{"formula": "SrMn2As2", "sg": "I4/mmm", "xc": "r²SCAN + spin-orbit coupling", "magnetic anisotropy constant [MJ/m³]": 0.49}
{"formula": "Pd3MnCa2Sb4", "sg": "P-4m2", "xc": "r²SCAN + spin-orbit coupling", "magnetic anisotropy constant [MJ/m³]": -0.49, "magnetic anisotropy energy [meV per magnetic atom]": -0.69, "spin magnetisation [T]": 0.20}
{"formula": "Pd3CoNa4O8", "sg": "C2/m", "xc": "r²SCAN + spin-orbit coupling", "magnetic anisotropy constant [MJ/m³]": 0.27, "magnetic anisotropy energy [meV per magnetic atom]": 0.31, "spin magnetisation [T]": 0.06}
{"formula": "Cr2MnSrO8", "sg": "P-3m1", "xc": "r²SCAN + spin-orbit coupling", "magnetic anisotropy constant [MJ/m³]": -0.076, "magnetic anisotropy energy [meV per magnetic atom]": -0.085, "spin magnetisation [T]": 0.33}
{"formula": "CrKCs2Br6", "sg": "Fm-3m", "xc": "r²SCAN + spin-orbit coupling", "magnetic anisotropy constant [MJ/m³]": -0.0032, "magnetic anisotropy energy [meV per magnetic atom]": -0.0068}
{"formula": "MnCaAs2", "sg": "Fmm2", "xc": "r²SCAN + spin-orbit coupling", "magnetic anisotropy constant [MJ/m³]": 0.34, "magnetic anisotropy energy [meV per magnetic atom]": 0.18}
{"formula": "CuMn2Sr2As2O2", "sg": "I-4m2", "xc": "r²SCAN + spin-orbit coupling", "magnetic anisotropy constant [MJ/m³]": -0.16, "magnetic anisotropy energy [meV per magnetic atom]": -0.077}
{"formula": "FeMnP2", "sg": "Pmc2_1", "xc": "r²SCAN + spin-orbit coupling", "magnetic anisotropy constant [MJ/m³]": 0.71, "magnetic anisotropy energy [meV per magnetic atom]": 0.10}
{"formula": "CrPbTeO6", "sg": "C2", "xc": "r²SCAN + spin-orbit coupling", "magnetic anisotropy constant [MJ/m³]": 0.032, "magnetic anisotropy energy [meV per magnetic atom]": 0.025}
{"formula": "AgMnOTe", "sg": "P4/nmm", "xc": "r²SCAN + spin-orbit coupling", "magnetic anisotropy constant [MJ/m³]": 0.23, "magnetic anisotropy energy [meV per magnetic atom]": 0.12}
{"formula": "TaCrGaC", "sg": "P-3m1", "xc": "r²SCAN + spin-orbit coupling", "magnetic anisotropy constant [MJ/m³]": -1.78, "magnetic anisotropy energy [meV per magnetic atom]": -0.59}
{"formula": "MnSbS2Br", "sg": "C2/m", "xc": "r²SCAN + spin-orbit coupling", "magnetic anisotropy constant [MJ/m³]": 0.19, "magnetic anisotropy energy [meV per magnetic atom]": 0.13}
{"formula": "Fe4Rh4Pt5", "sg": "I4/m", "xc": "r²SCAN + spin-orbit coupling", "magnetic anisotropy constant [MJ/m³]": -4.10, "magnetic anisotropy energy [meV per magnetic atom]": -1.2, "spin magnetisation [T]": 1.16}
{"formula": "C16H20MnN2O18", "sg": "P-1", "xc": "r²SCAN + spin-orbit coupling", "magnetic anisotropy constant [MJ/m³]": 0.0038, "magnetic anisotropy energy [meV per magnetic atom]": 0.012, "spin magnetisation [T]": 0.11}
{"formula": "NiFe4", "sg": "Fmmm", "lab value": "Fe0.8Ni0.2 (alloy): saturation moment per atom = 2.22 μB", "xc": "r²SCAN + spin-orbit coupling", "magnetic anisotropy constant [MJ/m³]": 0.63, "magnetic anisotropy energy [meV per magnetic atom]": 0.046, "magnetic anisotropy field [T]": 0.69, "magnetic hardness parameter": 0.38, "bound on the energy product [kJ/m³]": 891, "spin magnetisation [T]": 2.32}
{"formula": "C15H10MnO7", "sg": "C2/c", "xc": "r²SCAN + spin-orbit coupling", "magnetic anisotropy constant [MJ/m³]": 0.012, "magnetic anisotropy energy [meV per magnetic atom]": 0.025}
{"formula": "Rh4Cr3Si", "sg": "I4/mmm", "xc": "r²SCAN + spin-orbit coupling", "magnetic anisotropy constant [MJ/m³]": -2.35, "magnetic anisotropy energy [meV per magnetic atom]": -0.52}